First-principles data

Task: estimate the GGA-PBEsol result for ZrTiPd (P4/nmm) (-1.6% biaxial strain in the (001) plane).
Answer: lowest Γ-point phonon frequency excluding acoustic modes (imaginary reported as negative) 84.42 cm⁻¹

Task: estimate the HSE06 result for TaZnGe2 (P4/nmm).
Answer: lowest Γ-point phonon frequency excluding acoustic modes (imaginary reported as negative) 52.22 cm⁻¹

Task: estimate the PET-MAD-S 1.6 (machine-learned potential) result for Sr2BN2H (R-3m).
Answer: lowest Γ-point phonon frequency excluding acoustic modes (imaginary reported as negative) 50.24 cm⁻¹

Q: What does r²SCAN give for LaRhP (#109) (uniaxially strained by -2.4% along [110], zero transverse strain)?
A: The lowest Γ-point phonon frequency excluding acoustic modes (imaginary reported as negative) is 87.12 cm⁻¹.

Q: What does r²SCAN give for Li2PtH6 (Fm-3m) (+3.6% biaxial strain in the (001) plane, other dimensions held)?
A: The lowest Γ-point phonon frequency excluding acoustic modes (imaginary reported as negative) is -135.9 cm⁻¹, the average high-frequency dielectric constant is 3.663, the directionally averaged long-wavelength refractive index is 1.914 and the linear birefringence (e-ray index minus o-ray index) is -0.001.

Q: What does GGA-PBEsol give for GaAl3N4 (#12)?
A: The lowest Γ-point phonon frequency excluding acoustic modes (imaginary reported as negative) is 192.7 cm⁻¹, the lattice thermal conductivity at room temperature, averaged over x, y and z is 24.28 W/m·K and the isotropic average of the lattice thermal conductivity tensor at room temperature in the absence of isotopic disorder is 24.44 W/m·K.

Q: What does SevenNet-l3i5 (machine-learned potential) give for TiCoGe2Si2 (#160)?
A: The lowest Γ-point phonon frequency excluding acoustic modes (imaginary reported as negative) is 115.0 cm⁻¹.

Q: What does PET-OMat-S (machine-learned potential) give for ZrRhPdAg (#47)?
A: The lowest Γ-point phonon frequency excluding acoustic modes (imaginary reported as negative) is 120.4 cm⁻¹.

Q: What does r²SCAN give for Cs3KPt2H4 (P-4m2)?
A: The lowest Γ-point phonon frequency excluding acoustic modes (imaginary reported as negative) is 15.74 cm⁻¹, the average high-frequency dielectric constant is 3.345 and the directionally averaged long-wavelength refractive index is 1.829.

Q: What does GGA-PBEsol give for Ti3Cu2 (#139) (external pressure of 2 GPa)?
A: The lowest Γ-point phonon frequency excluding acoustic modes (imaginary reported as negative) is 156.4 cm⁻¹.

Q: What does r²SCAN give for NaSrHgBi (#216)?
A: The lowest Γ-point phonon frequency excluding acoustic modes (imaginary reported as negative) is 45.14 cm⁻¹.

Task: estimate the GGA-PBEsol result for Rb2Cd2SbBi (P4mm).
Answer: lowest Γ-point phonon frequency excluding acoustic modes (imaginary reported as negative) 30.59 cm⁻¹

Q: What does r²SCAN give for K3SeO4H (#215)?
A: The lowest Γ-point phonon frequency excluding acoustic modes (imaginary reported as negative) is 63.27 cm⁻¹, the average high-frequency dielectric constant is 2.397, the directionally averaged long-wavelength refractive index is 1.548 and the linear birefringence (e-ray index minus o-ray index) is 0.000.

Q: What does GGA-PBEsol give for NaAg2InCl6 (R3)?
A: The lowest Γ-point phonon frequency excluding acoustic modes (imaginary reported as negative) is 39.41 cm⁻¹.

Task: estimate the HSE06 result for ZrNi2Si2 (#139) (+2.4% equibiaxial strain in (001), other strain components zero).
Answer: lowest Γ-point phonon frequency excluding acoustic modes (imaginary reported as negative) 153.5 cm⁻¹

Task: estimate the MACE-MPA-0 (machine-learned potential) result for Ni2Al2Ge (P-3m1).
Answer: lowest Γ-point phonon frequency excluding acoustic modes (imaginary reported as negative) 124.9 cm⁻¹